Computed values

| Crystal | Space group | Theory | Remark | Total magnetic moment per formula unit [μB] |
|---|---|---|---|---|
| SrCoNi2 | R-3m | DFT-PBEsol | other calculations of this phase find no net moment | 2.12 |